{"compound": "Zn2(O2)F4", "space_group": "C2/m", "method": "r2SCAN+rVV10", "unit cell volume [Å³]": 201.4, "number of atoms in the cell": 16, "volume per atom [Å³]": 12.59}
{"compound": "Mg3HgO2S2", "space_group": "C2", "method": "MACE-MPA-0+D3(BJ) (machine-learned potential)", "unit cell volume [Å³]": 281.0, "number of formula units Z": 2}
{"compound": "Ta7Cr", "space_group": "R-3m", "method": "optB88-vdW", "unit cell volume (hexagonal axes, 24 atoms) [Å³]": 416.4, "volume per atom [Å³]": 17.35}
{"compound": "TaS3", "space_group": "P2_1/m", "method": "r2SCAN+rVV10", "unit cell volume (16 atoms) [Å³]": 299.8}
{"compound": "ordered Cs0.5K1.5Se0.5S0.5", "space_group": "R-3m", "method": "HSE06", "unit cell volume (hexagonal axes, 36 atoms) [Å³]": 1404, "volume per atom [Å³]": 39.01}
{"compound": "Fe6CoRh", "space_group": "P4/mmm", "method": "r2SCAN", "unit cell volume [Å³]": 96.32, "number of formula units Z": 1}
{"compound": "W2MoSi6", "space_group": "C222", "method": "PBE", "unit cell volume [Å³]": 244.7, "number of atoms in the cell": 18, "volume per atom [Å³]": 13.59}
{"compound": "Pb2OsF8", "space_group": "P-1", "method": "r2SCAN+rVV10", "unit cell volume [Å³]": 154.4, "number of formula units Z": 1}
{"compound": "B2 YCu", "method": "PBEsol", "unit cell volume (Z = 1) [Å³]": 40.13, "volume per atom [Å³]": 20.07}
{"compound": "CuAu-I AlGaAs2", "method": "PBE", "unit cell volume [Å³]": 94.58, "number of formula units Z": 1}
{"compound": "TiTa2Ge2", "space_group": "P4/mbm", "method": "PBEsol", "unit cell volume (Z = 2) [Å³]": 159.8}
{"compound": "Zn8Si8BiSb3As12", "space_group": "C2", "method": "r2SCANh", "unit cell volume [Å³]": 1466, "number of formula units Z": 2}
{"compound": "Ti3Mo3CN2", "space_group": "P31m", "method": "PET-OMat-S (machine-learned potential)", "unit cell volume (9 atoms) [Å³]": 111.8}
{"compound": "CuAsTeSe", "space_group": "P2_1/m", "method": "r2SCAN+rVV10", "unit cell volume (8 atoms) [Å³]": 198.9}
{"compound": "MoCr4", "space_group": "I4/m", "method": "r2SCAN+rVV10", "unit cell volume [Å³]": 121.8, "number of atoms in the cell": 10}
{"compound": "BaLaCuS3", "space_group": "Cmcm", "method": "MACE-MPA-0 (machine-learned potential)", "unit cell volume [Å³]": 611.8, "number of formula units Z": 4}
{"compound": "Be2Zn3S4Se", "space_group": "I-4m2", "method": "MACE-MPA-0+D3(BJ) (machine-learned potential)", "unit cell volume [Å³]": 357.3, "number of atoms in the cell": 20}
{"compound": "CsCNS", "space_group": "Pnma", "method": "PET-OMAD-S+D3(BJ) (machine-learned potential)", "unit cell volume [Å³]": 383.9, "number of atoms in the cell": 16, "volume per atom [Å³]": 24.00}
{"compound": "RuCo3PtSi10", "space_group": "Imm2", "method": "PBEsol", "unit cell volume [Å³]": 407.5, "number of atoms in the cell": 30}
{"compound": "Nb2GeAs3", "space_group": "P-4m2", "method": "r2SCAN", "unit cell volume [Å³]": 104.2, "number of formula units Z": 1}
{"compound": "PbCd(CN2)2", "space_group": "I-42d", "method": "r2SCAN+rVV10", "unit cell volume (32 atoms) [Å³]": 480.3}
{"compound": "BeTa4Se8", "space_group": "F-43m", "method": "r2SCAN+rVV10", "unit cell volume (52 atoms) [Å³]": 1082}
{"compound": "ScSbS3", "space_group": "P2_1/m", "method": "r2SCAN+rVV10", "unit cell volume (Z = 2) [Å³]": 255.1}
{"compound": "Si2Te", "space_group": "Cmcm", "method": "rev-vdW-DF2", "unit cell volume (Z = 4) [Å³]": 309.6}